Calculated properties

GaInPSb [R3m], (112̄0) surface plane, 4.3 Å thick film by DFT (PBE) => conduction band minimum below the vacuum level 3.67 eV
Bi₃SbSe₃Te₃ [Pm], free-standing 2D crystal, 2 layers thick by r²SCAN+D3(BJ) (remark: doubtful) => conduction band minimum below the vacuum level 4.96 eV
c-boron nitride, (1 1 0) surface plane, 10.3 Å thick film by DFT (LDA) => conduction band minimum below the vacuum level 4.60 eV; vs observed: BN (cubic, F-43m): surface electron affinity = -0.3 eV
Ge2NBr [Pmn21], sheet, 1 layer by HSE06@PBE => conduction band minimum below the vacuum level 4.05 eV
wurtzite CdO [P63mc], (10-10) surface, 9.4 Å film by PBE+D3(BJ) => conduction band minimum below the vacuum level 5.13 eV
InGaZnO4 [R3m], (11-20) surface, 8.4 Å film by revPBE (remark: doubtful: the cell's symmetry or starting geometry may have kept it from a lower structure) => conduction band minimum below the vacuum level 4.52 eV
PbZnS2 [Cm], (010) surface, 7.5 Å film by DFT (LDA) (remark: doubtful: the cells may differ in a second way, such as a distortion that only some of them made, so their differences needn't come from the stated change) => conduction band minimum below the vacuum level 3.60 eV
BiScTe3, sheet by WC (remark: doubtful) => conduction band minimum below the vacuum level 3.95 eV